Calculated properties

compound, space group, functional, result
aluminum silicide Al6Si5, "R-3c, #167", MS-B86bl, cell volume (hexagonal axes) 1278 Å³; number of formula units Z 6
NaSeH, Pbcm, RPBE, volume of the unit cell (12 atoms) 265.0 Å³
Sr2BiTaO6, Pmm2, GGA-PBEsol, volume of the unit cell 166.6 Å³; number of atoms in the cell 10
In2PAs, R3m, GGA-PBE, volume of the unit cell (hexagonal axes) 336.2 Å³; number of atoms in the cell 12
MgFeBr4, P-1, r²SCAN+U, volume of the unit cell (6 atoms) 165.2 Å³
CuGe4Se3Te2, "I4mm, #107", GGA-PBEsol, conventional cell volume 442.8 Å³; number of formula units Z 2
sodium thallium gadolinium iodide Na2TlGdI6, "C2, #5", r²SCAN+rVV10, cell volume V 832.4 Å³; number of atoms in the cell 20
lead mercury telluride PbHgTe2, "R3m, #160", PBE+D3(BJ), unit cell volume (hexagonal axes) 450.6 Å³; number of atoms in the cell 12; volume per atom 37.55 Å³
Ba3Ge2B6O16, "P-1, #2", r²SCAN, cell volume 321.6 Å³; number of formula units Z 1
C28H30O2S2, "P-1, #2", PET-MAD-S 1.6+D3(BJ) (machine-learned potential), cell volume V (62 atoms) 585.9 Å³; volume per atom 9.450 Å³
magnesium vanadium fluoride MgVF6, "C2/m, #12", HSE, cell volume V (48 atoms) 678.1 Å³
potassium tantalum niobium oxide K2TaNbO6, "Amm2, #38", SevenNet-l3i5 (machine-learned potential), volume of the conventional unit cell 268.0 Å³; number of formula units Z 2
MgMn5TiP6O24, "P1, #1", r²SCAN+U, cell volume (Z = 1) 450.3 Å³
CsCl-type GaRh, -, r²SCAN, volume of the conventional unit cell 27.08 Å³; number of formula units Z 1
MgPt3Se8, R-3m, rVV10, "cell volume V (hexagonal axes, Z = 3) 829.4 Å³; volume per atom 23.04 Å³"
gallium aluminum antimonide GaAlSb2, "Cm, #8", MACE-MPA-0 (machine-learned potential), cell volume V 191.6 Å³; number of formula units Z 2; volume per atom 23.95 Å³